Calculated properties

According to PBEsol, L12 Mn3Sb (111) (d_slab = 8.7 Å) has a magnetic moment per atom of 1.65 μB/atom.

According to r²SCAN, CrRh4CuGa2 in P4/mmm, #123 has a magnetic moment per atom of 0.00 μB/atom.

At the r²SCAN level, Mn17S18 in R-3m shows a magnetic moment per atom of 0.10 μB/atom.

According to r²SCAN, La4Au3Zn in Pmm2, #25 has a magnetic moment per atom of 0.04 μB/atom.

When Fe2O3 (γ, spinel with vacant octahedral sites, Fd-3m) is measured, the saturation moment per atom is 0.495 μB (per Fe8/3O4 formula unit). According to HSE06, Rh2O3(II)-type iron sesquioxide has a magnetic moment per atom of 2.00 μB/atom.

According to r²SCAN+rVV10, FrMnTe2 in C2/c, #15 has a magnetic moment per atom of 1.00 μB/atom.

At the r²SCANh level, β-O in R-3m shows a magnetic moment per atom of 1.00 μB/atom.

According to r²SCAN+U+rVV10, KScCrCl6 in C2/c, #15 has a magnetic moment per atom of 0.44 μB/atom.

At the r²SCAN+U level, MgV(CO3)2 in R-3, #148 shows a magnetic moment per atom of 0.00 μB/atom.

At the r²SCAN level, RhSn6Ir3S6 in R-3, #148 shows a magnetic moment per atom of 0.00 μB/atom.

According to PBEsol, ordered ScVSn0.5Ge0.5 in I4mm, #107 has a magnetic moment per atom of 0.00 μB/atom.

At the r²SCAN level, MgCeSn in I4/mmm, #139 ((100)-plane biaxial strain: +3%, cell clamped out of plane) shows a magnetic moment per atom of 0.39 μB/atom.

At the r²SCAN+rVV10 level, ordered SnSe0.75S0.25 in Pm, #6 shows a magnetic moment per atom of 0.00 μB/atom.

At the r²SCAN level, Rb2ReO4 in C2/m, #12 shows a magnetic moment per atom of 0.00 μB/atom.

According to r²SCAN+rVV10, monoclinic disilver carbonate has a magnetic moment per atom of 0.00 μB/atom.

At the r²SCAN level, AgAlTe2 in P-4m2 shows a magnetic moment per atom of 0.00 μB/atom.